BaSb2S4 [Cc, #9], Mössbauer hyperfine parameters of 121Sb by r2SCAN+rVV10 -> mean isomer shift against InSb -5.87 mm/s